* Pt₂AgIn in #123: DFT-PBEsol lowest zone-center optical phonon frequency (negative if imaginary) 94.06 1/cm
* ThFe4Al8 in I4/mmm: DFT-r2SCAN ⟨V_Bader⟩(Th) 22.0 Å^3, ⟨V_Bader⟩(Fe) 18.6 Å^3, ⟨V_Bader⟩(Al) 12.4 Å^3
* NbIr in #11: DFT-HSE06 theoretical Eg 0.0 eV [observed: NbIr (phase not stated): band gap = 0 eV (a metal, no gap)]
* Ru₂Si₃ (ruthenium sesquisilicide) in #139, on the lattice of Ru2Al3: DFT-HSE06 (remark: doubtful: a missing or small moment may come from starting with too little spin, or none; without LO-TO splitting) ω_max(Γ) 394 1/cm
* CdHg₄Se₃Te₂ in #44, -0.8% biaxial strain in the (001) plane: DFT-r2SCAN lowest zone-center optical phonon frequency (negative if imaginary) 11.86 1/cm
* Ti₂Mo₂C₃ in #12: DFT-r2SCAN bulk modulus K 238 GPa
* TiPt₈ in #139: DFT-r2SCAN median phonon energy weighted by contribution to the resistivity at 77 K 12 meV
* HgZn₅S₄Se₂ in #1, neutral Hg on the S site (site 1 of 4), 24-atom cell: DFT (LDA) theoretical widest DOS gap near the Fermi level EF 0.376 eV
* Ca₄Y₃ScTe₈ in #166: r²SCAN+rVV10 ⟨V_Bader⟩(Ca) 14.5 Å^3, ⟨V_Bader⟩(Y) 17.2 Å^3, ⟨V_Bader⟩(Sc) 13.5 Å^3, ⟨V_Bader⟩(Te) 43.9 Å^3
* pyrochlore yttrium hafnate, gap: own, wavelength: 589, thickness: 500: r²SCAN with independent particles and PBE0's gap, where absorption reaches 1 per μm (remark: 0.90 eV above the gap) optical absorption edge taken at α = 1 μm⁻¹ 6.44 eV
* LiLa3MgO6 in R-3c: DFT-r2SCAN E_f -3.3 eV/atom
* HfTiPd₄Al₂ in #187: DFT-r2SCAN interband imaginary permittivity ε″ at 3 eV 13, interband imaginary permittivity ε″ at 5 eV 6.5
* C₁₄H₁₄Sn in #2: r²SCAN+rVV10 hole effective mass at 9° from the a axis 1.9 m₀, effective mass of holes at 10° to the b-axis 4.3 m₀, hole mass 7° off the ab-plane normal 8.5 m₀
* Na₃Mg₂NpS₆ in #12: r²SCAN shifted to the HSE06 gap theoretical optical absorption onset relative to Eg 0.41 eV, direct absorption onset at α = 10 μm⁻¹ 2.85 eV, direct absorption coefficient at 589 nm 0.00 per μm, ideal solar cell efficiency for a 0.5 μm thick absorber with direct absorption only 11.6 %
* TlSmGeBr₆ in #149: r²SCAN+rVV10 (remark: 4f levels left out) energy above the hull (EAH) 50 meV atom⁻¹, mass density 4.75 g cm⁻³, formation enthalpy with spin-orbit coupling -1.310 eV/atom
* AuSb in #225: DFT-r2SCAN mass density 11.43 g cm⁻³, formation energy with respect to competing phases 27 meV atom⁻¹, energy of cohesion 3.00 eV/atom, electronic density of states at the Fermi level N(EF) 0.47 per eV per atom
* BaZn₂In₂ in #139: DFT-r2SCAN interband imaginary permittivity ε″ at 3 eV 13, interband imaginary permittivity ε″ at 5 eV 4.6
* ReFe₄ in #139: DFT-r2SCAN max. atomic moment 2.79 μ_B, Js 1.88 T, magnitude of the spin polarization at the Fermi level 8 %, E(lowest non-FM order) − E(FM) 35 meV per magnetic atom
* BaAg₄Te₃ in #123, (001) surface plane, top layer a half-occupied layer of Ba, then Te: r²SCAN+rVV10 direction-averaged surface stress (tensile positive) -1.1 N/m
* BiMn₂SnO₆ in #1: r²SCAN+U E_f -1.8 eV/atom
* V₂Mo₂Al₃ in #166: DFT-r2SCAN absorption cross section per unit volume of a small sphere in water from 400 to 700 nm 11 μm²/μm³, absorption cross section per unit volume of a small sphere in water from 700 to 1350 nm 3.7 μm²/μm³
* CaHOBr in #186, on the lattice of SrHOBr: PET-OMAD-S (machine-learned potential) lowest zone-center optical phonon frequency (negative if imaginary) 36.46 1/cm
* fcc Au(100) on a cubic MgS(100) substrate: r²SCAN+rVV10 (remark: this method failed a lab check: work of separation) work of separation 0.840 J/m^2
* Sc₆P₃SeS₂ in #12: DFT-r2SCAN second-order elastic constant C46 -8.2 GPa
* Cs₂Pt(IO₃)₆ in #148: r²SCAN shifted to the HSE06 gap long-wavelength index of refraction 2.02, high-frequency dielectric constant ε∞ 4.10, real part of the complex refractive index at 589 nm 2.09, zero-frequency electronic birefringence Δn(0) 0.058, birefringence value (Δn) at λ = 589 nm 0.056, Abbe value 22
* NpHAt₂ in #160: DFT-HSE06 theoretical single-layer band gap 2.85 eV
* anilite Cu₇S₄: DFT-r2SCAN average QTAIM charge of Cu 0.48 e, average QTAIM charge of S -0.85 e
* ScZrZn₁₇ in #160: DFT-r2SCAN interband imaginary permittivity ε″ at 0.5 eV 68, interband imaginary permittivity ε″ at 0.75 eV 62, interband imaginary permittivity ε″ at 1 eV 40, interband imaginary permittivity ε″ at 1.25 eV 29, interband imaginary permittivity ε″ at 1.5 eV 27, interband imaginary permittivity ε″ at 2 eV 29
* La₄O₄S₃ in #38: DFT-r2SCAN (remark: without LO-TO splitting) ω_max(Γ) 497 1/cm
* BaTiPb₂O₆ in #216: DFT-PBEsol (remark: doubtful: two programs disagree under PBEsol) hole effective mass (harmonic mean over directions) 1.665 m₀
* RbCdAs in #129: r²SCANh theoretical lowest direct band-gap energy E_dir 1.051 eV
* Fe₃GeN in #115: DFT-r2SCAN net spin moment 0.0 Bohr magnetons per atom